DFT results

crystal	symmetry	case	functional	remark	result
Sc3O	R-3c	-	r2SCAN meta-GGA	-	lattice parameter a 5.641 Å; length of lattice vector c 15.48 Å; crystallographic density Dx 3.524 g/cm3; avg. NN distance rNN 2.243 Å; separation of the closest pair of atoms 2.243 Å
RbZn4P2Bi	R-3m	-	GGA-PBEsol	-	mean atomic volume 22.9 Å3/atom
K2Cd3F8	C2/m	-	HSE06 hybrid DFT	-	calculated minimum direct band gap 5.98 eV; calculated Eg (with SOC) 5.82 eV
NaCoPO4	P21/c	for T = 300 K	r2SCAN+U	-	median group velocity of heat-carrying phonons 2.5 km s⁻¹
Ba2La4CuPtO10	Cmmm	-	r2SCAN meta-GGA	-	net magnetization 0.042 T
CsFe(SeO3)(SeO4)	R32	-	r2SCAN+U	-	E_form -1.32 eV/atom
ZrPtGe2	P4/nmm	-	GGA-PBEsol	-	mean atomic volume 17.0 Å3/atom
C7H8AuBrN2	P-1	-	r2SCAN+rVV10 shifted to the HSE06 gap	-	n (λ = 589 nm, E at 31° to b) 1.85; principal index of refraction at λ = 589 nm with vibration direction 16° from c 1.88; n (λ = 589 nm, E at 53° to a) 2.01
(BixSb1−x)2S3 (x = 0.896)	Pnma	random mixed crystal	r2SCAN+rVV10	-	mixing enthalpy 0.6 meV per atom; solid-solution interaction parameter W 0.017 eV per shared site; crystallographic density Dx 6.57 g/cm3; (V − V_Vegard)/V_Vegard 0.1 %
Y12Ru3In2	I4/mmm	-	r2SCAN meta-GGA	-	logarithmic volume derivative of the magnetic moment 4.71; bulk modulus of elasticity 55.5 GPa
MnIr4	I4/m	(001) slab, t_film = 5.7 Å	BLYP	not the ground state	magnetization M 0.56 Bohr magnetons per atom
LaAu2Ga3	C2/m	-	r2SCAN meta-GGA	-	average partial charge on lanthanum by Bader partitioning 1.56 e; average partial charge on gold by Bader partitioning -1.13 e; average partial charge on gallium by Bader partitioning 0.23 e
SrCaO2	I41/amd	missing O atom (v(O))	r2SCAN with HSE06 band edges	further charges may be stable	emission bandwidth at 300 K for electron capture by a center of charge +2 0.55 eV
YCoRh2Ga4	R-3m	-	r2SCAN meta-GGA	-	Fermi-level DOS projected onto Y 4d orbitals (per eV per Y atom) 0.55; Fermi-level DOS projected onto Co 3d orbitals (per eV per Co atom) 0.57; Fermi-level DOS projected onto Rh 4d orbitals (per eV per Rh atom) 0.45; Fermi-level DOS projected onto Ga 4s orbitals (per eV per Ga atom) 0.018; Fermi-level DOS projected onto Ga 4p orbitals (per eV per Ga atom) 0.23
Y2Sb	P4/nmm	(100) slab, t_film = 11.0 Å	GGA-PBEsol	-	E_vac − EF 3.33 eV
C18H15AlCl3P	P-1	-	r2SCAN+rVV10	-	Vzz at the Al nucleus 0.99 ×10²¹ V/m²; EFG asymmetry parameter η at the Al site 0.71; Al quadrupolar coupling constant CQ (absolute value) 3.51 MHz; highest nuclear quadrupole resonance frequency of aluminum 0.975 MHz; Vzz at the P nucleus -6.94 ×10²¹ V/m²; EFG asymmetry parameter η at the P site 0.04